r2SCAN+rVV10 run on film of orthorhombic Pd3B (001) on cubic ZnTe (110) (remark: this method failed a lab check: work of separation) finished: work of interfacial separation = 1.35 J/m²